GaAs/Al0.5Ga0.5As0.375P0.625 on Al0.5Ga0.5P(001) by HSE06+SOC => conduction band lineup (Al0.5Ga0.5As0.375P0.625 measured from GaAs) -0.274 eV, valence band lineup (GaAs measured from Al0.5Ga0.5As0.375P0.625) 0.730 eV, calculated energy gap of GaAs 1.48 eV, calculated energy gap of Al0.5Ga0.5As0.375P0.625 1.93 eV
zinc-blende GaAs (F-43m), As on Ga's site next to C on As's site by HSE06 hybrid DFT (remark: shallow levels aren't counted) => q_max (most positive stable charge) 1 e, lowest stable charge state -1 e